Computed values

| crystal | symmetry | theory | result | experiment |
|---|---|---|---|---|
| AlLiSiO4 | Imma | r²SCAN | density 3.49 g/cm³; energy above competing phases 103 meV/atom; cohesive energy 5.97 eV/atom | AlLiSiO4 (low eucryptite, trigonal): density = 2.67 g/cm³ (293 K) |
| InLi3 | Fm-3m | r²SCAN | density 3.07 g/cm³; energy above competing phases 9 meV/atom; cohesive energy 2.07 eV/atom; states at Fermi level 0.37 per eV per atom | - |
| cesium thallium trichloride | Fm-3m | r²SCAN+rVV10 | density 4.37 g/cm³; energy above competing phases 18 meV/atom; cohesive energy 3.03 eV/atom | - |
| tetrachloroplumbane | P2_1/c | PBE | density 3.47 g/cm³; energy above competing phases 101 meV/atom; cohesive energy 2.35 eV/atom | - |
| ZnBa2F6 | I4/mmm | r²SCAN+rVV10 | density 5.67 g/cm³; energy above competing phases -6 meV/atom; cohesive energy 4.99 eV/atom | - |
| YBr3 | P63/mmc | r²SCAN+D4 | density 3.49 g/cm³; energy above competing phases 93 meV/atom | YBr3 (FeCl3 type, R-3): density = 3.95 g/cm³ |
| CaPt3Be2 | P6/mmm | r²SCAN | density 11.89 g/cm³; cohesive energy 5.39 eV/atom; states at Fermi level 0.28 per eV per atom | - |
| (C2H6O)(Cl2) | Cm | r²SCAN+D4 | density 1.46 g/cm³; energy above competing phases 304 meV/atom | - |
| AgAsS2 | Cc | r²SCAN | density 4.80 g/cm³; cohesive energy 3.06 eV/atom | AgAsS2 (smithite, C2/c): density = 4.88 g/cm³ |
| Mo3Sb | Pm-3n | PBE | density 10.17 g/cm³; energy above competing phases 118 meV/atom; cohesive energy 5.29 eV/atom; states at Fermi level 0.65 per eV per atom | - |
| titanium(II) oxide | P-6m2 | r²SCAN | density 5.528 g/cm³; mean distance to the nearest neighbour 2.146 Å; lattice constant a 2.804 Å; lattice constant c 2.818 Å; mean distance from the O site to its 6 nearest neighbours 2.146 Å | TiO (fcc, Fm-3m): density = 4.95 g/cm³ |
| Bi2Ba3K3Sb | P-62m | r²SCAN | density 4.66 g/cm³; cohesive energy 2.66 eV/atom | - |
| Au2SmGe2 | P4/nmm | r²SCAN | density 11.27 g/cm³; states at Fermi level 0.32 per eV per atom | - |
| MoBr2Cl | Fddd | r²SCAN+U+rVV10 | density 4.34 g/cm³; energy above competing phases 4 meV/atom | - |
| Co4Pr2Ra6O15 | Cc | r²SCAN | density 7.80 g/cm³; energy above competing phases -12 meV/atom | - |
| Be2Pt3Pd3Ca4 | R-3m | r²SCAN | density 8.63 g/cm³; energy above competing phases 39 meV/atom; cohesive energy 4.56 eV/atom; states at Fermi level 0.27 per eV per atom | - |